Co2Ir (space group P6/mmm); r2SCAN; N(E_F) with SOC: 0.74 per eV per atom; atomisation energy per atom including spin-orbit effects: 5.17 eV atom⁻¹
Ba2Pt4Bi3Sb (space group P-4m2); r2SCAN+rVV10; N(E_F) with SOC: 0.55 per eV per atom
IrPtZn2 (space group P4/mmm, No. 123); r2SCAN; N(E_F) with SOC: 0.33 per eV per atom; atomisation energy per atom including spin-orbit effects: 4.01 eV atom⁻¹
Sr2ThHfP4 (space group P2/m, No. 10); r2SCAN+rVV10; N(E_F) with SOC: 0.009 per eV per atom
SrBi2 (space group Cmcm, No. 63); r2SCAN+rVV10; N(E_F) with SOC: 0.31 per eV per atom
La3Au3Al (space group C2/m, No. 12); r2SCAN; N(E_F) with SOC: 0.80 per eV per atom
Hf5BN4 (space group I4/m, No. 87); r2SCAN; N(E_F) with SOC: 0.23 per eV per atom; atomisation energy per atom including spin-orbit effects: 7.26 eV atom⁻¹
Ni2Pt6Al (space group C2/m, No. 12); r2SCAN; N(E_F) with SOC: 0.66 per eV per atom; atomisation energy per atom including spin-orbit effects: 5.20 eV atom⁻¹
Ba5Pu3O12 (space group P-62m); r2SCAN; N(E_F) with SOC: 0.42 per eV per atom
Hf4CO (space group P2_1/c, No. 14); r2SCAN; N(E_F) with SOC: 0.31 per eV per atom; atomisation energy per atom including spin-orbit effects: 7.05 eV atom⁻¹
In5Ga2Bi5 (space group C2/m); r2SCAN+rVV10; N(E_F) with SOC: 0.42 per eV per atom
Ba2Pt3Sn4Ge (space group P-4m2, No. 115); r2SCAN; N(E_F) with SOC: 0.44 per eV per atom